Al1 Am1 O4 Sr1 in No. 107 by r2SCAN meta-GGA => total spin moment per formula unit 0.00 μB
LiBiO2 in C2/c by r2SCAN meta-GGA => total spin moment per formula unit 0.00 μB
KBiTi2O6 in R3 by r2SCAN meta-GGA => total spin moment per formula unit 0.00 μB
Mn3 O12 Se4 in No. 2 by r²SCAN+U+rVV10 (remark: the magnetic order is undecided) => total spin moment per formula unit 13.00 μB
C7H2N2S2F3 in P-1 by HSE06+D3 => total spin moment per formula unit 0.00 μB
V2SSeTe2 in Cm by rVV10 (remark: another spin order may be lower) => total spin moment per formula unit 1.67 μB
Mn3As in Pm-3n by MS-PBEl => total spin moment per formula unit 5.86 μB
O4 Sr1 Ti2 in No. 63 by r2SCAN meta-GGA => total spin moment per formula unit 0.00 μB